First-principles data

According to HSE06+SOC, Sr2SnTe2S2 (P21/m, No. 11) has a undoped Seebeck coefficient (best conducting, 600 K) of -719 μV/K, a undoped Seebeck coefficient (best conducting, 900 K) of -556 μV/K, a undoped Seebeck coefficient (second, 600 K) of 551 μV/K, a undoped Seebeck coefficient (second, 900 K) of 381 μV/K, a undoped Seebeck coefficient (third, 600 K) of 210 μV/K and a undoped Seebeck coefficient (third, 900 K) of 145 μV/K.

According to HSE06, Sc on the Ce site in ceria (CeO2) has a metastable transition level above valence band (0/-1) of 0.79 eV and a metastable transition level below conduction band (0/-1) of 2.73 eV.

At the r2SCAN+rVV10 level, a neutral missing Ta atom in Ta2Te3 (C2/m, No. 12) (Wyckoff position 4i (0.27, 0, 0.61), Ta-rich limit) shows a formation energy of 2.18 eV.

According to r2SCAN, Mn2RhIr6 (C2/m, No. 12) has a field gradient Vzz (Mn) of 0.87 ×10²¹ V/m², a field gradient's asymmetry (Mn) of 0.39, a quadrupole coupling size (Mn) of 6.95 MHz, a highest NQR line (Mn) of 2.03 MHz and a field gradient Vzz (Rh) of 1.67 ×10²¹ V/m².